Calculated properties

CuCrTiSe4 (space group Imma) was studied in r2SCAN, where its states at the Fermi level equals 0.071 per eV per atom.
Within r2SCAN, MnNb2 (space group I4/mmm) is found to have a states at the Fermi level of 0.47 per eV per atom.
Ge12Pd19 (space group C2) was studied in r2SCAN, where its states at the Fermi level equals 0.32 per eV per atom.
Within r2SCAN, Fe3PdRh2 (space group P4/mmm) is found to have a states at the Fermi level of 0.65 per eV per atom.
Within r2SCAN, AgLi2Sn (space group Fm-3m) is found to have a states at the Fermi level of 0.28 per eV per atom.
Within r2SCAN, HfInRh2 (space group P4/mmm) is found to have a states at the Fermi level of 0.40 per eV per atom.
Ca3In8Zn3 (space group Immm) was studied in r2SCAN, where its states at the Fermi level equals 0.31 per eV per atom.
Within r2SCAN, Ag2EuSi2 (space group I4/mmm) is found to have a states at the Fermi level of 0.44 per eV per atom.
Fe2MgY2 (space group P4/mbm) was studied in r2SCAN, where its states at the Fermi level equals 0.56 per eV per atom.
Within r2SCAN, Au2CaSr2 (space group P4/mbm) is found to have a states at the Fermi level of 0.70 per eV per atom.
Within r2SCAN, Ca4InZn (space group C2/c) is found to have a states at the Fermi level of 0.53 per eV per atom.
Fe2Rh3Zn (space group P4/mmm) was studied in r2SCAN, where its states at the Fermi level equals 0.21 per eV per atom.
Cu4Ga2Li3 (space group P-3m1) was studied in r2SCAN, where its states at the Fermi level equals 0.28 per eV per atom.
Within r2SCAN, AlRuSc (space group Pnma) is found to have a states at the Fermi level of 0.58 per eV per atom.
Cd2K3O6Rh (space group C2/m) was studied in r2SCAN, where its states at the Fermi level equals 0.17 per eV per atom.
BaCuP (space group P63/mmc) was studied in r2SCAN, where its states at the Fermi level equals 0.077 per eV per atom.
Within r2SCAN, MoNbS3 (space group P21/m) is found to have a states at the Fermi level of 0.29 per eV per atom.
Within r²SCAN+rVV10, Na2CeSnBr8 (space group P2/m) is found to have a states at the Fermi level of 0.71 per eV per atom.